When Nb2Mo5 (R-3m) is calculated with optPBE-vdW, the calculated energy band gap is 0.00 eV.

When LaSb3O9 (Cmcm) is calculated with r²SCAN, the bulk modulus B is 150 GPa.

We ran r²SCAN on ordered Ta₀.₅Nb₀.₅O₂ (R3m) (remark: doubtful: it includes the strain energy of another functional's geometry) and found that its ΔH_f is -2.44 eV/atom.

When a Sn dopant on a Bi site in beta-AgBiSe₂ (in the growth that favours it most) is calculated with r²SCAN with HSE06 band edges (remark: further charges may be stable), the energy of formation for net charge -1 with the electron chemical potential at the VBM is 0.75 eV.

We ran r²SCAN, harmonic on LaIrGe (I41md) and found that its maximum phonon frequency (r2SCAN) is 247 1/cm, its softest cell-doubling zone-boundary phonon in r2SCAN (imaginary frequencies given as negative) is 21 1/cm, its ratio of upper to lower edge energy of the lowest-energy phonon gap with the r2SCAN meta-GGA (taken as 1 if gapless) is 1.39, its one-dimensional root-mean-square displacement of germanium at 0 K from r2SCAN is 0.0409 angstrom, its germanium phonon band centre ω_av (r2SCAN) is 179 1/cm and its average force constant of the Ge atoms from the r2SCAN meta-GGA is 154 N/m.

We ran HSE06 on a C dopant on an O site neighboring a Mo dopant on an In site in cubic In₂O₃ (remark: a level of C_O–Mo_In may be missing) and found that its metastable (5+/4+) charge transition level above the VBM is 1.14 eV, its metastable (5+/4+) charge transition level below the CBM is 1.47 eV, its metastable (4+/3+) charge transition level above the VBM is 0.89 eV, its metastable (4+/3+) charge transition level below the CBM is 1.72 eV, its metastable (3+/2+) charge transition level above the VBM is 2.04 eV and its metastable (3+/2+) charge transition level below the CBM is 0.56 eV.

When SnPb5S3Te3 (Cm) is calculated with PET-OMat-S (machine-learned potential), the ΔH_f is -0.42 eV/atom.

We ran r²SCAN on AgSi2BO6 (C2/c) (at 600 K) and found that its grain-interior phonon thermal conductivity parallel to a at 100 nm grain size is 2.5 W/(m·K), its b-axis lattice thermal conductivity of a single 100 nm grain is 1.8 W/(m·K) and its c-axis lattice thermal conductivity of a single 100 nm grain is 3.5 W/(m·K).

When TiMo₃Si₂C₆ (P3m1) is calculated with r²SCAN, the cell volume per atom is 12.0 Å^3/atom.

When IrB (P-6m2) is calculated with r²SCAN, the lowest optical phonon frequency at Γ (imaginary shown as negative) is 391.6 1/cm.

We ran r²SCAN on LaNiSb (P6₃mc) and found that its density of states at the Fermi level with spin-orbit coupling is 0.33 per eV per atom.

We ran r²SCAN on Hf₂PtNiGe₂ (P4̄m2) and found that its lowest optical phonon frequency at Γ (imaginary shown as negative) is 108.4 1/cm, its average lattice thermal conductivity at 300 K is 12.42 W/(m·K), its κ_ph(300 K) perpendicular to the c axis is 13.08 W/(m·K), its lattice contribution to the c-axis thermal conductivity at 300 K is 11.12 W/(m·K) and its isotopically pure lattice thermal conductivity κ_pure at 300 K, averaged over x, y and z is 12.71 W/(m·K).